CaCo2Cl6 (C2/m); r2SCAN+U+rVV10; b-axis electron effective mass: 6.7 m_e